At the r²SCAN level, Zr₂NiGe [P2₁/m] shows a total magnetic moment of 0.00 μB per formula unit.
At the r²SCAN level, HfOsPt₂ [P3̄m1] shows a magnetic moment of 0.00 μB per formula unit.